DFT results

| compound | theory | interface energy [J/m^2] |
|---|---|---|
| TaNi2/AlP (110) contact | DFT-r2SCAN | 1.01 |